First-principles data

Compound & Space group & System & Theory & Result \\
\hline
TbBS$_{3}$ & Pna2$_{1}$, orthorhombic & at 600 K & DFT (r2SCAN) & lattice component of thermal conductivity (κ$_{l}$) 1.1 W/mK; monoisotopic lattice thermal conductivity 1.1 W/mK; polycrystalline lattice thermal conductivity (100 nm grain size) 0.92 W/mK; thermal diffusivity of the lattice 0.55 mm²/s; isochoric heat capacity per unit volume 2.01 MJ/(m³ K); mode-heat-capacity-weighted average anharmonic linewidth as a percentage of frequency 4.6 \\
CaAg$_{2}$P$_{4}$O$_{12}$ & P4/nbm, tetragonal & at 600 K & DFT (r2SCAN) & lattice component of thermal conductivity (κ$_{l}$) 1.2 W/mK; monoisotopic lattice thermal conductivity 1.2 W/mK; polycrystalline lattice thermal conductivity (100 nm grain size) 1.1 W/mK; thermal diffusivity of the lattice 0.42 mm²/s; isochoric heat capacity per unit volume 2.81 MJ/(m³ K); mode-heat-capacity-weighted average anharmonic linewidth as a percentage of frequency 6.2 \\
hexagonal WSi$_{2}$ & P6$_{2}$22, hexagonal & at 600 K & DFT (r2SCAN) & phononic part of the thermal conductivity for heat flow along the crystallographic a axis 6.0 W/mK; κ$_{L}$ along b 6.0 W/mK; c-axis lattice thermal conductivity 8.7 W/mK \\
AgCoF$_{5}$ & C2/c, monoclinic & at 300 K & r2SCAN+U & phononic part of the thermal conductivity for heat flow along the crystallographic a axis 2.3 W/mK; κ$_{L}$ along b 2.2 W/mK; c-axis lattice thermal conductivity 2.2 W/mK \\
monoclinic InSe & - & at 600 K & r2SCAN+rVV10 & phononic part of the thermal conductivity for heat flow along the crystallographic a axis 3.6 W/mK; κ$_{L}$ along b 2.6 W/mK; c-axis lattice thermal conductivity 1.2 W/mK \\
TlSc$_{3}$(BO$_{3}$)$_{4}$ & R32, rhombohedral & at 300 K & DFT (r2SCAN) & lattice component of thermal conductivity (κ$_{l}$) 3.2 W/mK; monoisotopic lattice thermal conductivity 3.2 W/mK; polycrystalline lattice thermal conductivity (100 nm grain size) 2.7 W/mK; thermal diffusivity of the lattice 1.3 mm²/s; isochoric heat capacity per unit volume 2.46 MJ/(m³ K); mode-heat-capacity-weighted average anharmonic linewidth as a percentage of frequency 2.6 \\
MgFe2O4 & Fd-3m & at 300 K & r2SCAN+U & lattice component of thermal conductivity (κ$_{l}$) 22 W/mK; monoisotopic lattice thermal conductivity 22 W/mK; polycrystalline lattice thermal conductivity (100 nm grain size) 9.5 W/mK; thermal diffusivity of the lattice 7.4 mm²/s; isochoric heat capacity per unit volume 2.90 MJ/(m³ K); mode-heat-capacity-weighted average anharmonic linewidth as a percentage of frequency 1.7 \\
CaBe$_{2}$P$_{2}$ & P-3m1, trigonal & at 600 K & DFT (r2SCAN) & lattice component of thermal conductivity (κ$_{l}$) 10 W/mK; monoisotopic lattice thermal conductivity 10 W/mK; polycrystalline lattice thermal conductivity (100 nm grain size) 8.2 W/mK; thermal diffusivity of the lattice 4.2 mm²/s; isochoric heat capacity per unit volume 2.45 MJ/(m³ K); mode-heat-capacity-weighted average anharmonic linewidth as a percentage of frequency 1.8 \\
Cs2Cr2USe6 & C2/m & at 300 K & r2SCAN+rVV10 & lattice component of thermal conductivity (κ$_{l}$) 1.4 W/mK; monoisotopic lattice thermal conductivity 1.4 W/mK; polycrystalline lattice thermal conductivity (100 nm grain size) 1.0 W/mK; thermal diffusivity of the lattice 1.0 mm²/s; isochoric heat capacity per unit volume 1.35 MJ/(m³ K); mode-heat-capacity-weighted average anharmonic linewidth as a percentage of frequency 1.8 \\
tetragonal spinel LiZnNbO4 & P4322 & at 300 K & DFT (r2SCAN) & phononic part of the thermal conductivity for heat flow along the crystallographic a axis 4.9 W/mK; κ$_{L}$ along b 4.9 W/mK; c-axis lattice thermal conductivity 5.4 W/mK \\
Ba$_{2}$Fe$_{2}$O$_{5}$ & Imma, orthorhombic & at 300 K & r2SCAN+U & lattice component of thermal conductivity (κ$_{l}$) 2.0 W/mK; monoisotopic lattice thermal conductivity 2.0 W/mK; polycrystalline lattice thermal conductivity (100 nm grain size) 1.7 W/mK; thermal diffusivity of the lattice 0.86 mm²/s; isochoric heat capacity per unit volume 2.37 MJ/(m³ K); mode-heat-capacity-weighted average anharmonic linewidth as a percentage of frequency 7.1 \\
Ca5Sn2P6 & Pbam & at 600 K & DFT (r2SCAN) & phononic part of the thermal conductivity for heat flow along the crystallographic a axis 1.0 W/mK; κ$_{L}$ along b 0.88 W/mK; c-axis lattice thermal conductivity 1.7 W/mK \\
ordered CuIn$_{0.5}$Ga$_{0.5}$S$_{2}$ & I-4, tetragonal & at 300 K & DFT (r2SCAN) & lattice component of thermal conductivity (κ$_{l}$) 7.8 W/mK; monoisotopic lattice thermal conductivity 7.8 W/mK; polycrystalline lattice thermal conductivity (100 nm grain size) 3.3 W/mK; thermal diffusivity of the lattice 4.1 mm²/s; isochoric heat capacity per unit volume 1.89 MJ/(m³ K); mode-heat-capacity-weighted average anharmonic linewidth as a percentage of frequency 2.5 \\
KLaS$_{2}$ & R-3m, rhombohedral & at 600 K & r2SCAN+rVV10 & lattice component of thermal conductivity (κ$_{l}$) 2.0 W/mK; monoisotopic lattice thermal conductivity 2.0 W/mK; polycrystalline lattice thermal conductivity (100 nm grain size) 1.6 W/mK; thermal diffusivity of the lattice 1.4 mm²/s; isochoric heat capacity per unit volume 1.43 MJ/(m³ K); mode-heat-capacity-weighted average anharmonic linewidth as a percentage of frequency 3.9 \\
CrSBr & Pmmn & at 600 K & r2SCAN+rVV10 & lattice component of thermal conductivity (κ$_{l}$) 4.7 W/mK; monoisotopic lattice thermal conductivity 4.7 W/mK; polycrystalline lattice thermal conductivity (100 nm grain size) 3.7 W/mK; thermal diffusivity of the lattice 2.6 mm²/s; isochoric heat capacity per unit volume 1.82 MJ/(m³ K); mode-heat-capacity-weighted average anharmonic linewidth as a percentage of frequency 1.8 \\
Cu2(PO4)F & C2/c & at 300 K & DFT (r2SCAN) & lattice component of thermal conductivity (κ$_{l}$) 1.4 W/mK; monoisotopic lattice thermal conductivity 1.4 W/mK; polycrystalline lattice thermal conductivity (100 nm grain size) 1.4 W/mK; thermal diffusivity of the lattice 0.52 mm²/s; isochoric heat capacity per unit volume 2.76 MJ/(m³ K) \\